Pb2Mg4Cs in R-3m; DFT (r2SCAN); absorption cross section per particle volume (C_abs/V) for a small sphere immersed in water, 400 to 700 nm 12 μm²/μm³; absorption cross section per particle volume (C_abs/V) for a small sphere immersed in water, 700 to 1350 nm 3.2 μm²/μm³